DFT results

formula  space group  method  m$_e$* [m_0]
francium tin hydride Fr$_2$SnH$_6$  P-3m1  GGA-PBEsol  0.30
lead metasilicate  Amm2  PBEsol+U  0.22